First-principles data

r2SCAN gives Al2UO6 (C2/m, No. 12) a D_calc of 6.70 g/cc, an energy relative to competing phases of 26 meV/atom and an E_coh per atom of 6.55 eV per atom. r2SCAN predicts that WRe2Se4 (P-1, No. 2) has a D_calc of 9.56 g/cc, an energy relative to competing phases of -37 meV/atom and an E_coh per atom of 5.24 eV per atom. r²SCAN+D4 predicts that Bi(TeO3)F (P21/c, No. 14) has a D_calc of 7.35 g/cc and an energy relative to competing phases of 31 meV/atom. r2SCAN gives Ti5Mo5Ge2B4 (Cm, No. 8) a B0 of 217 GPa. r2SCAN predicts that SrCrO2 (I-42d, No. 122) has a volume of 14.1 Å³/atom. strained cells' levels (r²SCAN, without spin-orbit coupling) gives SrAlSiH (P3m1, No. 156) a CBM deformation potential E_def of 2.1 eV. r²SCAN+rVV10 gives ScHfI6 (R3, No. 146) (remark: the magnetic order is undecided) a maximum atomic magnetic moment μ_max of 0.36 Bohr magnetons, a saturation magnetic polarisation Js of 0.04 T, an absolute DOS spin polarization at EF of 100 % and an energy gain of the FM state over the most stable alternative spin configuration of 2 meV per magnetic atom. r²SCAN+rVV10 gives Ra3BaI8 (Pm-3m, No. 221) a D_calc of 5.17 g/cc, an energy relative to competing phases of 34 meV/atom and an E_coh per atom of 3.61 eV per atom.